crystal  space group  system  functional  remark  result
As2 Hg1 O6  P-31m, #162  -  r2SCAN  -  S_vib(50 K) 16.2 J/(mol K); S_vib(100 K) 45.0 J/(mol K); S_vib(200 K) 106.2 J/(mol K); S_vib(298 K) 161.1 J/(mol K); S_vib(600 K) 289.8 J/(mol K); S_vib(1000 K) 397.8 J/(mol K)
B1 F8 Tl2  C222, #21  -  r2SCAN  -  distance to the convex hull 71 meV atom⁻¹; cohesive energy (E_coh) 3.92 eV/atom; density of states at the Fermi level 0.14 per eV per atom; Sommerfeld parameter γ from the bare DOS at EF 3.5 mJ/(mol K²); mass per unit volume 5.80 g/cm³; heat of formation with spin-orbit effects included -2.312 eV/atom
Bi3 Br1 La5  P6_3/mcm, #193  -  r2SCAN+rVV10  -  distance to the convex hull 0.0 meV atom⁻¹; cohesive energy (E_coh) 4.67 eV/atom; density of states at the Fermi level 0.54 per eV per atom; Sommerfeld parameter γ from the bare DOS at EF 11.34 mJ/(mol K²); mass per unit volume 8.25 g/cm³; heat of formation with spin-orbit effects included -1.286 eV/atom
Pd2PtAg9  P4/mmm  -  r2SCAN  -  distance to the convex hull 11 meV atom⁻¹; cohesive energy (E_coh) 3.36 eV/atom; density of states at the Fermi level 0.29 per eV per atom; Sommerfeld parameter γ from the bare DOS at EF 8.3 mJ/(mol K²); mass per unit volume 11.49 g/cm³; heat of formation with spin-orbit effects included -0.046 eV/atom
Ca2IrRhGa  C2  -  PBEsol+DMFT  -  Sommerfeld coefficient γ 4.610 mJ/(mol K²)
a-Ge37Se63  -  -  r2SCAN+rVV10  a learned potential made the glass  vibrational entropy at 300 K 4.76 k_B per atom; phonon zero-point energy 28.1 meV atom⁻¹
Bi4 Ca3 Sn1  Pmn2_1, #31  -  r2SCAN+rVV10  -  distance to the convex hull 56 meV atom⁻¹; cohesive energy (E_coh) 3.19 eV/atom; density of states at the Fermi level 0.35 per eV per atom; Sommerfeld parameter γ from the bare DOS at EF 6.64 mJ/(mol K²); mass per unit volume 7.37 g/cm³; heat of formation with spin-orbit effects included -0.658 eV/atom
O12 Ru2 Y5  C2/m, #12  -  r2SCAN, quasi-harmonic to first order, at constant pressure, with the electrons' part, if any  -  heat capacity at constant pressure at 300 K (r2SCAN) 372 J/(mol K)
Co5 Rh4  I4/mmm, #139  (110) surface plane, 10.8 Å slab  PBEsol+DMFT  -  Sommerfeld coefficient γ 112.50 mJ/(mol K²)
KRuO3  R-3m  (10-11) surface, 8.9 Å film  PBEsol+DMFT  -  Sommerfeld coefficient γ 6.130 mJ/(mol K²)
Ga1 Ir1 Mg3  Pmmn, #59  -  r2SCAN  -  distance to the convex hull 85 meV atom⁻¹; cohesive energy (E_coh) 3.34 eV/atom; density of states at the Fermi level 0.45 per eV per atom; Sommerfeld parameter γ from the bare DOS at EF 5.25 mJ/(mol K²); mass per unit volume 6.02 g/cm³; heat of formation with spin-orbit effects included -0.315 eV/atom
Co12 La2 P7  P-6, #174  -  r2SCAN  -  distance to the convex hull 34 meV atom⁻¹; cohesive energy (E_coh) 4.85 eV/atom; density of states at the Fermi level 0.41 per eV per atom; Sommerfeld parameter γ from the bare DOS at EF 20.4 mJ/(mol K²); mass per unit volume 7.60 g/cm³
Cl5 Cu1 Pt1  C2/c, #15  -  r2SCAN+rVV10  -  distance to the convex hull 67 meV atom⁻¹; cohesive energy (E_coh) 3.05 eV/atom; density of states at the Fermi level 0.60 per eV per atom; Sommerfeld parameter γ from the bare DOS at EF 9.80 mJ/(mol K²); mass per unit volume 4.50 g/cm³; heat of formation with spin-orbit effects included -0.653 eV/atom
Ca2IrZnN  P4/mmm  -  r2SCAN  -  distance to the convex hull 100 meV atom⁻¹; cohesive energy (E_coh) 4.13 eV/atom; density of states at the Fermi level 0.25 per eV per atom; Sommerfeld parameter γ from the bare DOS at EF 2.90 mJ/(mol K²); mass per unit volume 6.19 g/cm³; heat of formation with spin-orbit effects included -0.612 eV/atom
Co3 Ta1  I4/mmm, #139  -  PBEsol+DMFT  -  Sommerfeld coefficient γ 27.848 mJ/(mol K²)
Er1 Ga4 V2  I4/mmm, #139  -  PBEsol+DMFT  -  Sommerfeld coefficient γ 10.801 mJ/(mol K²)